Computed values

Ir (111)/SrO-ended cubic perovskite-type SrTiO3 (001) interface by r2SCAN+rVV10 (remark: the interface didn't stay intact; this method failed a lab check: a work of adhesion's change between two substrates) → work of separation W_sep 0.98 J m⁻², metal–substrate work of adhesion W_a (not exceeding 2σ_metal) 0.98 J m⁻², θ_c 131 degrees
Sr(AsF6)F (#2), n-type carriers by HSE06+SOC → thermoelectric power at 600 K and a carrier density of 1e+18 cm⁻³ -573 μV/K, thermoelectric power at 600 K and a carrier density of 1e+19 cm⁻³ -376 μV/K, thermoelectric power at 600 K and a carrier density of 1e+20 cm⁻³ -188 μV/K, thermoelectric power at 600 K and a carrier density of 1e+21 cm⁻³ -55 μV/K